Task: estimate the hybrid DFT (HSE06) result for wurtzite CdTe in P63mc (+1% biaxial strain in the (11-20) plane).
Answer: strain normal to the (11-20) plane -0.926 %

Task: estimate the DFT (r2SCAN) result for Ba2AgCu in R3m, rhombohedral ((11-20) in-plane biaxial strain of -1%).
Answer: strain normal to the (11-20) plane 0.657 %